Compound & Symmetry & Method & Result \\
\hline
MgZnP4 & P21/c & r2SCAN+rVV10 & unit cell volume 505.9 Å³; number of atoms in the cell 24 \\
Ag$_2$CuBr$_2$Cl & Cmc2$_1$ & r2SCAN+rVV10 & unit cell volume 543.1 Å³; number of atoms in the cell 24 \\
W2SiN & P2 & r2SCAN-L & conventional cell volume (4 atoms) 51.96 Å³ \\
ordered In$_{0.25}$Ga$_{0.75}$N & P3m1 & PBE+D4 & unit cell volume (8 atoms) 99.42 Å³; volume per atom 12.43 Å³ \\
TlY$_2$Te$_4$ & R-3m & vdW-DF-cx & volume of the conventional unit cell (hexagonal axes) 697.4 Å³; number of atoms in the cell 21 \\
CdHgSeTe & Pmc2$_1$ & DFT (r2SCAN) & cell volume V 257.7 Å³; number of formula units Z 2 \\
SnGeBi$_2$Te$_5$ & P1 & DFT (PBE) & volume of the unit cell (9 atoms) 318.9 Å³ \\
Ga$_4$NP$_2$As & R3m & r2SCAN0 & volume of the unit cell (hexagonal axes, 24 atoms) 438.5 Å³; volume per atom 18.27 Å³ \\
Ti$_2$VPt & Ama2 & DFT (PBEsol) & unit cell volume (Z = 4) 235.5 Å³ \\
BaSrCu4O4 & I-4m2 & DFT (r2SCAN) & unit-cell volume 312.5 Å³; number of formula units Z 2 \\
PdPt$_3$Sn$_8$ & Pm-3m & r2SCAN-L & volume of the unit cell 279.2 Å³; number of atoms in the cell 12; volume per atom 23.27 Å³ \\
Na2WF6 & Immm & DFT (PBEsol) & cell volume V 217.2 Å³; number of formula units Z 2; volume per atom 12.06 Å³ \\
KNaLiVS4 & I-4 & SevenNet-l3i5 (machine-learned potential) & unit cell volume (Z = 2) 399.3 Å³ \\
CdZrNi2In & Cmmm & DFT (PBEsol) & cell volume V (Z = 4) 332.2 Å³ \\
cobalt phosphosulphide & Pmn2$_1$ & PET-OMat-S (machine-learned potential) & unit cell volume 81.55 Å³; number of atoms in the cell 6 \\
HfV$_4$C$_5$ & R-3m & DFT (PBEsol) & unit cell volume (hexagonal axes, Z = 3) 282.3 Å³ \\
niobium monophosphide & I4$_1$md & DFT (PBE) & unit cell volume 128.0 Å³; number of atoms in the cell 8 \\
NdB6 & Pm-3m & DFT (PBEsol) & volume of the conventional unit cell 69.54 Å³; number of formula units Z 1 \\
Pt$_5$Pd & P2/m & DFT (PBEsol) & unit-cell volume (6 atoms) 90.61 Å³ \\
CaICl & P-3m1 & DFT (r2SCAN) & unit cell volume 212.9 Å³; number of formula units Z 2 \\
Hf$_3$Ti$_3$Ge$_2$Si & P-62m & DFT (r2SCAN) & conventional cell volume 157.3 Å³; number of atoms in the cell 9; volume per atom 17.48 Å³ \\
LaCuPO & R-3m & DFT (r2SCAN) & unit cell volume (hexagonal axes) 421.0 Å³; number of formula units Z 6 \\
ZrMn$_2$Zn$_3$ & P4/mmm & DFT (r2SCAN) & unit cell volume (Z = 1) 93.76 Å³ \\
BiCuInSe$_4$ & P3m1 & r2SCAN+rVV10 & cell volume (Z = 10) 1744 Å³; volume per atom 24.91 Å³ \\